Calculated properties

Calculations on KPtIO6 (space group P312) with r²SCAN yield a vibrational entropy (50 K) of 17.1 J/(mol K), a vibrational entropy (100 K) of 49.5 J/(mol K), a vibrational entropy (200 K) of 117.0 J/(mol K), a vibrational entropy (298 K) of 175.5 J/(mol K), a vibrational entropy (600 K) of 307.8 J/(mol K) and a vibrational entropy (1000 K) of 415.8 J/(mol K).
Calculations on ZnMnTe2 (space group R3m) with r2SCAN+rVV10 yield a vibrational entropy (50 K) of 31.6 J/(mol K), a vibrational entropy (100 K) of 72.0 J/(mol K), a vibrational entropy (200 K) of 130.4 J/(mol K), a vibrational entropy (298 K) of 168.0 J/(mol K), a vibrational entropy (600 K) of 236.4 J/(mol K) and a vibrational entropy (1000 K) of 286.8 J/(mol K).
Calculations on Pd3V2S8 (space group P-3m1) with r2SCAN+rVV10 yield a vibrational entropy (50 K) of 48 J/(mol K), a vibrational entropy (100 K) of 127 J/(mol K), a vibrational entropy (200 K) of 269 J/(mol K), a vibrational entropy (298 K) of 374 J/(mol K), a vibrational entropy (600 K) of 584 J/(mol K) and a vibrational entropy (1000 K) of 746 J/(mol K).
Calculations on Sr3CoRhO6 (space group C2/c) with r2SCAN+U yield a vibrational entropy (50 K) of 16 J/(mol K), a vibrational entropy (100 K) of 68 J/(mol K), a vibrational entropy (200 K) of 174 J/(mol K), a vibrational entropy (298 K) of 257 J/(mol K), a vibrational entropy (600 K) of 431 J/(mol K) and a vibrational entropy (1000 K) of 566 J/(mol K).
With r²SCAN, we obtain for K2HfF6 (space group C2/c) a vibrational entropy (50 K) of 23.4 J/(mol K), a vibrational entropy (100 K) of 73.8 J/(mol K), a vibrational entropy (200 K) of 168.3 J/(mol K), a vibrational entropy (298 K) of 242.1 J/(mol K), a vibrational entropy (600 K) of 387.0 J/(mol K) and a vibrational entropy (1000 K) of 498.6 J/(mol K).
With r²SCAN, we obtain for CaCu3O4 (space group Pm-3n, cubic) a vibrational entropy (50 K) of 5.6 J/(mol K), a vibrational entropy (100 K) of 31.2 J/(mol K), a vibrational entropy (200 K) of 97.6 J/(mol K), a vibrational entropy (298 K) of 156.0 J/(mol K), a vibrational entropy (600 K) of 280.0 J/(mol K) and a vibrational entropy (1000 K) of 378.4 J/(mol K).
Calculations on C6H6LiNO4 (space group P2_1/c, monoclinic) with r2SCAN+rVV10 yield a vibrational entropy (50 K) of 20 J/(mol K), a vibrational entropy (100 K) of 59 J/(mol K), a vibrational entropy (200 K) of 131 J/(mol K), a vibrational entropy (298 K) of 196 J/(mol K), a vibrational entropy (600 K) of 367 J/(mol K) and a vibrational entropy (1000 K) of 536 J/(mol K).
Calculations on Mn2Se4W (space group P1, triclinic) with r²SCAN yield a vibrational entropy (50 K) of 27.3 J/(mol K), a vibrational entropy (100 K) of 84.7 J/(mol K), a vibrational entropy (200 K) of 179.2 J/(mol K), a vibrational entropy (298 K) of 242.9 J/(mol K), a vibrational entropy (600 K) of 361.2 J/(mol K) and a vibrational entropy (1000 K) of 449.4 J/(mol K).
With r²SCAN, we obtain for alpha-P2Zn a vibrational entropy (50 K) of 5.4 J/(mol K), a vibrational entropy (100 K) of 20.1 J/(mol K), a vibrational entropy (200 K) of 50.1 J/(mol K), a vibrational entropy (298 K) of 73.8 J/(mol K), a vibrational entropy (600 K) of 121.8 J/(mol K) and a vibrational entropy (1000 K) of 159.0 J/(mol K). In the lab, it shows a standard entropy of 60.2 J/(mol K) (tetragonal, 298 K).
With r²SCAN, we obtain for CaNb2O11P2 (space group C2/c, monoclinic) a vibrational entropy (50 K) of 16 J/(mol K), a vibrational entropy (100 K) of 64 J/(mol K), a vibrational entropy (200 K) of 174 J/(mol K), a vibrational entropy (298 K) of 270 J/(mol K), a vibrational entropy (600 K) of 491 J/(mol K) and a vibrational entropy (1000 K) of 678 J/(mol K).
Calculations on Cu2Te4W (space group P-42m, tetragonal) with r2SCAN+rVV10 yield a vibrational entropy (50 K) of 52.5 J/(mol K), a vibrational entropy (100 K) of 122.5 J/(mol K), a vibrational entropy (200 K) of 224.0 J/(mol K), a vibrational entropy (298 K) of 289.1 J/(mol K), a vibrational entropy (600 K) of 408.8 J/(mol K) and a vibrational entropy (1000 K) of 497.0 J/(mol K).
With r²SCAN, we obtain for Al2N4Sr3 (space group Pnna, orthorhombic) a vibrational entropy (50 K) of 16.2 J/(mol K), a vibrational entropy (100 K) of 55.8 J/(mol K), a vibrational entropy (200 K) of 131.4 J/(mol K), a vibrational entropy (298 K) of 194.4 J/(mol K), a vibrational entropy (600 K) of 330.3 J/(mol K) and a vibrational entropy (1000 K) of 440.1 J/(mol K).